Compound & Space group & Theory & Remark & Highest Gamma-point phonon wavenumber of the calculated cell [cm^-1] \\
\hline
Co3Ge & Pm-3m & r2SCAN & doubtful & 282.9 \\
monoclinic HfSeHI & Cm & SevenNet-l3i5+D3(BJ) (machine-learned potential) & - & 1757 \\